Simulation summary

compound & space group & case & functional & remark & result & experimental value \\
\hline
amorphous In49Ga19Sn18Zn14 oxide & - & - & r2SCAN+rVV10 & a learned potential made the glass & density d 6.41 g/cm^3 & - \\
Cd2ZnSe2S & Cmc21 & Cd vacancy, in the growth that favours it most & r2SCAN+rVV10 with HSE06 band edges & further charges may be stable & energy of formation for net charge +2 with the electron chemical potential at the VBM 1.38 eV; energy of formation for net charge 0 with the electron chemical potential at the VBM 2.26 eV; energy of formation for net charge -1 with the electron chemical potential at the VBM 2.70 eV; energy of formation for net charge -2 with the electron chemical potential at the VBM 3.70 eV & - \\
Hf9InAl2 & P4/mmm & - & DFT (r2SCAN) & - & ρλ along the worst axis 16.8 ×10⁻¹⁶ Ω m² & - \\
CeK$_{4}$Pu$_{3}$S$_{8}$ & R$\bar{3}$m & - & r2SCAN+rVV10 & - & m$_{n}$* parallel to the (001) plane 15 m_0 & - \\
F$_{6}$ScY & Fm$\bar{3}$m & - & DFT (r2SCAN) & - & average on-site IFC (Y) 284 N/m; average on-site IFC (Sc) 325 N/m; average on-site IFC (F) 105 N/m & - \\
B$_{2}$V$_{3}$ & P4/mbm & - & DFT (r2SCAN) & - & ρ(300 K) for 8 nm × 8 nm wire (r2SCAN, SOC-corrected where applicable) 19.9 micro-ohm cm; τ$_{Drude}$ (300 K, r2SCAN, SOC-corrected where applicable) 30.4 fs; phonon contribution to the resistivity at 77 K from Ziman's formula with the r2SCAN functional and any spin-orbit coupling (SOC) correction 0.33 micro-ohm cm; unscreened plasma frequency (r2SCAN, spin-orbit corrected where applicable) 4.08 eV; temperature coefficient of the phonon-limited resistivity at 300 K (r2SCAN, with any spin-orbit correction) 0.484 % per K; resistivity anisotropy ρ$_{max}$/ρ$_{min}$ (r2SCAN, with any spin-orbit correction) 1.74 & - \\
Ga$_{2}$La$_{3}$Zn & P$\bar{3}$m1 & - & DFT (r2SCAN) & - & per-atom electron population of the occupied La(5d) states 2.3; occupied La 5d band center relative to the Fermi level -1.74 eV; per-atom electron population of the occupied La(4f) states 0.2; occupied La 4f band center relative to the Fermi level -0.93 eV; per-atom electron population of the occupied Zn(3d) states 9.9; occupied Zn 3d band center relative to the Fermi level -7.23 eV & - \\
HgZn2Te3 & Imm2 & - & GLLB-SC & - & hole effective mass (harmonic mean over directions) 0.140 m_0 & - \\
Ge$_{3}$Si$_{2}$Sn & C2/m & - & DFT-LDA & doubtful: it includes the strain energy of another functional's geometry & enthalpy of formation 0.09 eV atom⁻¹ & - \\
Lu$_{3}$NbO$_{7}$ & P$\bar{1}$ & conduction-band electrons & HSE06 + spin-orbit coupling & - & maximum PF/τ at 300 K 9.4 ×10¹⁰ W/(m K² s); maximum PF/τ at 600 K 19 ×10¹⁰ W/(m K² s); maximum PF/τ at 900 K 28 ×10¹⁰ W/(m K² s) & - \\
Ge$_{3}$PtSr & I4mm & - & DFT (r2SCAN) & - & lattice constant a 4.515 Å; c-axis lattice parameter 10.11 Å; ρ$_{calc}$ 8.068 g/cm^3; average nearest-neighbor distance 2.665 Å; shortest bond length from Pt to its first coordination sphere 2.479 Å; largest Pt–ligand distance in the first coordination shell 2.512 Å & a = 4.486, c = 10.136 Å (BaNiSn3 type, powder, X-ray Rietveld refinement) \\
GeZr$_{2}$ & I4/mcm & compare: mixture & LDA against the same mixture relaxed again & - & energy above the competing phase assemblage in the local-density approximation -22 meV atom⁻¹ & - \\
Pd$_{4}$RhZn$_{5}$ & P4/mmm & +3% uniaxial strain along [001] & DFT (PBEsol) & - & volume 13.7 Å3/atom & - \\
double perovskite CoFeLa$_{2}$O$_{6}$ & R$\bar{3}$ & at 600 K & r2SCAN+U & - & κ$_{lat}$ (a axis) 1.8 W/m-K; lattice thermal conductivity κ$_{l}$ in the b direction 1.8 W/m-K; LTC along the c-axis 1.9 W/m-K & - \\
Ga$_{2}$HfMn$_{6}$Sn$_{4}$ & P6/mmm & - & DFT (r2SCAN) & - & calculated band gap E$_{g}$ 0.00 eV & - \\
LaSc2AlN4 & R3m & - & hybrid DFT (HSE06) & - & calculated minimum direct band gap 1.502 eV & - \\
rhombohedral CsF$_{3}$Pb & - & - & DFT (r2SCAN) & - & elastic tensor component C$_{11}$ 47.4 GPa; elastic tensor component C$_{12}$ 38.6 GPa; elastic tensor component C$_{13}$ 23.2 GPa; elastic tensor component C$_{33}$ 39.9 GPa; elastic tensor component C$_{44}$ 8.0 GPa; elastic tensor component C$_{14}$ -0.5 GPa & - \\
Bi$_{2}$GePt$_{3}$ & Cmcm & - & DFT (r2SCAN) & - & bare plasma frequency ω$_{pl}$ 4.20 eV; r.m.s. Fermi speed 6.18 ×10⁵ m/s; figure of merit ρ$_{0λ}$ 18.5 ×10⁻¹⁶ Ω m²; minimum plasma frequency 4.12 eV; ħω_p (max) 4.28 eV; resistivity–mean free path product along the best axis 17.7 ×10⁻¹⁶ Ω m² & - \\
Br$_{6}$PtTa & C2/m & - & BEEF-vdW & doubtful: it includes the strain energy of another functional's geometry & enthalpy of formation -0.70 eV atom⁻¹ & - \\
IrPd$_{2}$Pt$_{3}$ & C2/m & - & DFT (r2SCAN) & - & mean atoms-in-molecules (AIM) basin volume for Ir 15.1 Å3; mean atoms-in-molecules (AIM) basin volume for Pd 13.9 Å3; mean atoms-in-molecules (AIM) basin volume for Pt 15.5 Å3 & - \\
As$_{4}$Ca$_{2}$HfSc & P2/m & - & DFT (r2SCAN) & - & Sc-site V$_{zz}$ -0.45 ×10²¹ V/m²; asymmetry parameter of the electric field gradient at Sc 0.86; unsigned quadrupole coupling constant (QCC) of Sc 2.39 MHz; Sc NQR frequency ν$_{NQR}$ (highest line) 0.471 MHz; Hf-site V$_{zz}$ -3.11 ×10²¹ V/m²; asymmetry parameter of the electric field gradient at Hf 0.85 & - \\
InMgSr & C2/m & - & DFT (r2SCAN) & - & per-atom electron population of the occupied In(5s) states 1.5; occupied In 5s band center relative to the Fermi level -5.39 eV; per-atom electron population of the occupied In(5p) states 3.3; occupied In 5p band center relative to the Fermi level -1.53 eV & - \\
Co$_{2}$In$_{3}$Zr$_{3}$ & P$\bar{6}$2m & - & DFT (r2SCAN) & metallic, and in good metals electrons carry most of the heat & bulk-to-shear modulus ratio 1.77; v$_{l}$ 5.00 km/s; v$_{t}$ 2.83 km/s; average sound velocity 3.15 km/s; T$_{D}$ 351 K; minimum lattice thermal conductivity κ$_{min}$ 0.83 W/m-K & - \\
Ag$_{2}$P$_{2}$S$_{11}$Ti$_{2}$(101) surface & Pnma & outermost layer 2 S, subsurface AgS$_{3}$ & r2SCAN+rVV10 & - & outward relaxation of surface S atoms relative to the slab center 0.02 Å & - \\
GaN$_{4}$Sc$_{2}$Y & Pmmm & on the lattice of YSc2InN4 & DFT-LDA & - & calculated minimum direct band gap 0.475 eV & - \\
Ca$_{2}$InPd$_{2}$ & C2/c & - & DFT (r2SCAN) & - & single-axis rms displacement u$_{rms}$ (Ca, 298 K) 0.109 Å; single-axis rms displacement u$_{rms}$ (Pd, 298 K) 0.104 Å; single-axis rms displacement u$_{rms}$ (In, 298 K) 0.099 Å & - \\
defect chalcopyrite Ga$_{2}$Te$_{4}$Zn & - & Te self-interstitial, in the growth that favours it most & r2SCAN+rVV10 with HSE06 band edges & further charges may be stable & energy of formation for net charge +4 with the electron chemical potential at the VBM 2.59 eV; energy of formation for net charge +3 with the electron chemical potential at the VBM 1.94 eV; energy of formation for net charge -1 with the electron chemical potential at the VBM 3.69 eV & - \\
AlMn & Pm$\bar{3}$m & +2.4% biaxial strain in the (001) plane & LDA (VWN) & - & net magnetization 0.90 μ_B/atom & - \\
Hf$_{2}$Ni$_{9}$Zr(10$\bar{1}$0) surface & P$\bar{3}$m1 & no spin & DFT (PBEsol) & - & surface energy 2.44 J/m^2 & - \\
N$_{5}$Ta$_{3}$ & Cmcm & Ni replacing Ta, site 8f at 0 0.13 0.56, in equilibrium with the phases into which the crystal would decompose & r2SCAN with HSE06 band edges & further charges may be stable & E$_{form}$ (E$_{F}$ at midgap) 5.20 eV & - \\
Au$_{2}$Ca$_{5}$Ga$_{2}$ & Cmce & - & DFT (r2SCAN) & - & bare plasma frequency ω$_{pl}$ 2.60 eV; r.m.s. Fermi speed 3.25 ×10⁵ m/s; figure of merit ρ$_{0λ}$ 25.6 ×10⁻¹⁶ Ω m²; minimum plasma frequency 2.42 eV; ħω_p (max) 2.74 eV; resistivity–mean free path product along the best axis 23.9 ×10⁻¹⁶ Ω m² & - \\
O$_{3}$RhSr$_{2}$ & Immm & - & DFT (r2SCAN) & - & mean atoms-in-molecules (AIM) basin volume for Sr 16.2 Å3; mean atoms-in-molecules (AIM) basin volume for Rh 16.8 Å3; mean atoms-in-molecules (AIM) basin volume for O 13.6 Å3 & - \\